MgZn7O8 [Cm] | r2SCAN | d_h 0.4 pC/N | highest piezoelectric charge constant in shear 17.3 pC/N | max. thickness-shear k² 15.9 %